r²SCAN+U run on quadruple perovskite TmCu₃Mn₄O₁₂ finished: states at the Fermi level per eV per atom of its element (Tm 5d) = 0.005, states at the Fermi level per eV per atom of its element (Cu 3d) = 0.051, states at the Fermi level per eV per atom of its element (Mn 3d) = 0.39, states at the Fermi level per eV per atom of its element (O 2p) = 0.074
r2SCAN run on alpha-Hf finished: states at the Fermi level per eV per atom of its element (Hf 5d) = 0.54
r2SCAN run on monoclinic Mg₃CuGa₃ (C2/m, No. 12) finished: states at the Fermi level per eV per atom of its element (Cu 3d) = 0.084, states at the Fermi level per eV per atom of its element (Ga 4s) = 0.055, states at the Fermi level per eV per atom of its element (Ga 4p) = 0.50
r2SCAN run on tetragonal BaNi₂In₂ (P4/nmm, No. 129) finished: states at the Fermi level per eV per atom of its element (Ba 5d) = 0.53, states at the Fermi level per eV per atom of its element (Ni 3d) = 0.67, states at the Fermi level per eV per atom of its element (In 5s) = 0.064, states at the Fermi level per eV per atom of its element (In 5p) = 0.59